First-principles data

Within HSE06, Li2CdPbO4 in I-42m is found to have a unit cell volume (Z = 2) of 208.2 Å³ and a volume per atom of 13.01 Å³.
Within r2SCAN, Ta2CaO4 in Pmc21 is found to have a unit cell volume (14 atoms) of 175.4 Å³.
hcp Co in P63/mmc was studied in r2SCAN, where its unit cell volume (2 atoms) equals 21.17 Å³ and its volume per atom equals 10.59 Å³.
CuAu-ordered GaSb0.5As0.5 was studied in WC, where its unit cell volume (4 atoms) equals 103.0 Å³ and its volume per atom equals 25.76 Å³.
Within PBE, ZrHf3O8 in Pmm2 is found to have a unit cell volume of 135.6 Å³ and a number of formula units Z of 1.
Within SevenNet-l3i5+D3(BJ) (machine-learned potential), GaIn3Se3S in R3m is found to have a unit cell volume (hexagonal axes) of 660.7 Å³ and a number of formula units Z of 3.
Within r2SCAN, BeSr2N2 in R-3m is found to have a unit cell volume (hexagonal axes, Z = 3) of 304.6 Å³.
C4F12P2 in P-1 was studied in HSE06+D3(BJ), where its unit cell volume equals 259.2 Å³ and its number of atoms in the cell equals 18.
Ni2LuO4 in Fd-3m was studied in r2SCAN+U, where its unit cell volume (56 atoms) equals 635.6 Å³.
SbSiSeS2 in P-1 was studied in rev-vdW-DF2, where its unit cell volume (Z = 2) equals 244.0 Å³ and its volume per atom equals 24.40 Å³.
Within LDA, NiPdSi2 in Pmn21 is found to have a unit cell volume of 103.9 Å³ and a number of atoms in the cell of 8.
TiO2 (titanium dioxide) in Pnma was studied in PBEsol, where its unit cell volume equals 199.0 Å³, its number of atoms in the cell equals 12 and its volume per atom equals 16.58 Å³.
CdLiPS4 in I-4 was studied in optB88-vdW, where its unit cell volume (14 atoms) equals 329.3 Å³ and its volume per atom equals 23.52 Å³.
HgPb2O2Cl2 in C2/m was studied in optB86b-vdW, where its unit cell volume (Z = 2) equals 305.8 Å³.
Within r2SCAN, Na4P2S6 (sodium hexathiohypodiphosphate) in C2/m is found to have a unit cell volume of 544.3 Å³, a number of atoms in the cell of 24 and a volume per atom of 22.68 Å³.
Within r2SCAN, TcOsLaO6 in P312 is found to have a unit cell volume of 123.2 Å³, a number of formula units Z of 1 and a volume per atom of 13.69 Å³.